First-principles data

| Formula | Symmetry | Method | Remark | Result |
|---|---|---|---|---|
| cubic YOH | No. 216 | r²SCAN | - | volume of the unit cell 146.9 Å³; number of atoms in the cell 12; volume per atom 12.24 Å³ |
| BaRuFeSe6 | P312 | r²SCAN | doubtful: it relaxed to a cell whose proportions differ from the given one's by over 8% | volume of the unit cell 242.3 Å³; number of formula units Z 1 |
| CaF2 | Fm-3m | GGA-PBE | - | volume of the unit cell 167.4 Å³; number of atoms in the cell 12; volume per atom 13.95 Å³ |
| Ba2TiPbO6 | No. 123 | r²SCAN | - | volume of the unit cell 142.5 Å³; number of atoms in the cell 10 |
| TaVMn4Ga2 | No. 139 | MACE-MPA-0 (machine-learned potential) | - | volume of the unit cell (Z = 2) 211.7 Å³ |
| Lu2HfZrN2O4 | No. 5 | MACE-MPA-0+D3(BJ) (machine-learned potential) | - | volume of the unit cell 257.6 Å³; number of atoms in the cell 20; volume per atom 12.88 Å³ |
| Li8Sr3Ca3CuP3N12 | P21 | HSE | - | volume of the unit cell 731.4 Å³; number of atoms in the cell 60 |
| BaLuF5 | No. 15 | r²SCAN | - | volume of the unit cell 407.4 Å³; number of atoms in the cell 28; volume per atom 14.55 Å³ |
| Fe8Ir | No. 139 | r²SCAN | - | volume of the unit cell (Z = 2) 219.4 Å³ |
| ZnBeS2 | No. 160 | r²SCAN | - | volume of the unit cell (hexagonal axes) 204.2 Å³; number of formula units Z 3; volume per atom 17.02 Å³ |
| cubic NbC | - | GGA-PBEsol | - | volume of the unit cell 88.16 Å³; number of formula units Z 4; volume per atom 11.02 Å³ |
| PdPtSi2 | No. 11 | GGA-PBE | - | volume of the unit cell 121.8 Å³; number of formula units Z 2; volume per atom 15.22 Å³ |
| Ca2CuNi2 | Immm | GGA-PBEsol | - | volume of the unit cell (10 atoms) 177.7 Å³ |
| KBH4 | P42/nmc | optB86b-vdW | - | volume of the unit cell (Z = 2) 141.1 Å³ |
| Ca2PdGe | No. 63 | r²SCAN | - | volume of the unit cell (16 atoms) 361.9 Å³ |
| Ba2CaBr3Cl3 | No. 189 | r²SCAN+rVV10 | - | volume of the unit cell (9 atoms) 258.7 Å³; volume per atom 28.74 Å³ |
| Ag2HgSiTe2Se2 | No. 5 | r²SCAN+rVV10 | - | volume of the unit cell 441.9 Å³; number of atoms in the cell 16; volume per atom 27.62 Å³ |
| HfSb | No. 63 | r²SCAN | - | volume of the unit cell 548.9 Å³; number of formula units Z 12 |
| LaHfCoSi | No. 129 | r²SCAN | - | volume of the unit cell 185.1 Å³; number of formula units Z 2 |
| LaSiSb | Cmcm | r²SCAN | - | volume of the unit cell (12 atoms) 322.3 Å³ |
| Be18Si5C14 | No. 115 | r²SCAN | - | volume of the unit cell 284.9 Å³; number of formula units Z 1 |
| HfZrS2Se2 | No. 8 | SevenNet-l3i5+D3(BJ) (machine-learned potential) | - | volume of the unit cell 278.5 Å³; number of formula units Z 2; volume per atom 23.21 Å³ |
| CsRbHfF6 | No. 156 | PET-MAD-S 1.6 (machine-learned potential) | - | volume of the unit cell 164.5 Å³; number of formula units Z 1 |
| LiMg4Pd4GeSb3 | Pmm2 | r²SCAN+rVV10 | - | volume of the unit cell (13 atoms) 246.0 Å³ |
| Tl8Si3Te3Se7 | P1 | HSE06+D3 | - | volume of the unit cell 621.2 Å³; number of formula units Z 1; volume per atom 29.58 Å³ |
| Ga7P4Sb3 | R3m | GGA-PBEsol | - | volume of the unit cell (hexagonal axes) 989.5 Å³; number of formula units Z 3 |
| Bi2CoMnO6 | No. 14 | r²SCAN+U | - | volume of the unit cell 236.4 Å³; number of formula units Z 2 |
| Ge2SeS3 | No. 5 | r²SCANh | - | volume of the unit cell 301.3 Å³; number of formula units Z 2 |
| LiSb2 | Cmcm | PET-MAD-S 1.6 (machine-learned potential) | - | volume of the unit cell 302.6 Å³; number of formula units Z 4; volume per atom 25.22 Å³ |
| EuPd3P | No. 129 | PBE+U | - | volume of the unit cell 187.6 Å³; number of atoms in the cell 10 |
| CaInSbSe | No. 160 | rMS-RPBEl | - | volume of the unit cell (hexagonal axes, 12 atoms) 446.9 Å³ |
| Ga4PAs3 | Fmm2 | GFN1-xTB (tight binding) | - | volume of the unit cell 755.8 Å³; number of formula units Z 4 |